Compound, Space group, Method, Electronic DOS at the Fermi energy [per eV per atom]
Zr3Ni6Si2, Im-3m, r2SCAN, 0.78
TiS, P63/mmc, r2SCAN, 0.71
Sc3Te3Se, I4_132, r2SCAN+rVV10, 0.47
La2ScPt2, P4/mbm, r2SCAN, 1.08
Sc3Cu2Al7, R-3m, r2SCAN, 0.43
Sc3Pd4, R-3, r2SCAN, 0.48
YSc2RhGa3Ge2, Amm2, r2SCAN, 0.25
Cs9Tl4O3, I23, r2SCAN, 0.36
SrPd3, R-3m, r2SCAN, 0.82
YAuGa, Imm2, r2SCAN, 0.30
Ag5In6, C2/m, r2SCAN, 0.34
ErMn4Al8, I4/mmm, r2SCAN, 0.28
CaMg3, Cmcm, r2SCAN, 0.52
Mn4CrS8, R-3m, r2SCAN, 0.31
D0a TiCu3, -, r2SCAN, 0.64
LaY2Ga6, P6/mmm, r2SCAN, 0.39